First-principles data

VAl3O6 (R3) | r2SCAN+U | unit-cell volume (hexagonal axes, Z = 3) 268.2 Å³ | volume per atom 8.940 Å³
Ru2TaMg (P4/mmm) | MACE-MPA-0 (machine-learned potential) | unit-cell volume 62.87 Å³ | number of atoms in the cell 4